Formula, Symmetry, System, Theory, κ-weighted median phonon group velocity for transport along the least conductive direction [km s⁻¹], "Median τ_ph (heat carriers, lowest-κ direction) [ps]"
YAlSe3, Pm, at 600 K, r2SCAN+rVV10, 1.1, 8.0